Computed values

Task: estimate the PET-OMat-S (machine-learned potential) result for monoclinic TiNb5 [C2/m].
Answer: bulk modulus K 155 GPa

Q: What does HSE06 give for hexagonal AuIn [P6_3/mmc]?
A: The calculated VBM–CBM gap is 0.0 eV.
In experiments on AuIn (phase not stated), the band gap is 0 eV (a metal, no gap).

Q: What does r²SCAN+rVV10 give for Bi3SeBr7 [P3m1]?
A: The formation enthalpy is -0.8 eV/atom.

Task: estimate the HSE06 result for La3Mg2Sb3O14 [R-3m].
Answer: calculated VBM–CBM gap 4.6 eV

Task: estimate the HSE06 + spin-orbit coupling result for electrons in Ba2Mg2As2O [C2/m].
Answer: maximum PF/τ at 600 K with a Seebeck coefficient of at least 100 μV/K in magnitude 8.1 ×10¹⁰ W/(m K² s) and maximum PF/τ at 900 K with a Seebeck coefficient of at least 100 μV/K in magnitude 17 ×10¹⁰ W/(m K² s)

Q: What does r2SCAN give for the (001) surface of YPtZn [Pnma] (ending in Y over Pt)?
A: The vacuum work function is 3.0 eV.

Task: estimate the r²SCAN+rVV10 result for monoclinic NH4BeF3 [P2_1/c].
Answer: absolute value of eQV_zz/h at the beryllium nucleus 0.434 MHz and highest zero-field quadrupole resonance frequency of the Be nuclei 0.234 MHz

Q: What does LDA give for a 2D slab of SnS2 (in-plane εxx = εyy = -2.4%) (remark: without LO-TO splitting)?
A: The highest Γ-point phonon frequency is 378 cm⁻¹.